We ran HSE06, with r2SCAN's spin-orbit correction on InAgBa2P2F2 (space group P-4m2) and found that its calculated band gap Eg in the photovoltaic cell is 1.01 eV.

We ran HSE06, with r2SCAN's spin-orbit correction on Al2InAs3 (space group Imm2) (light: lamp, lifetime: 1, gap: HSE06, bands: semilocal) and found that its calculated band gap Eg in the photovoltaic cell is 1.82 eV.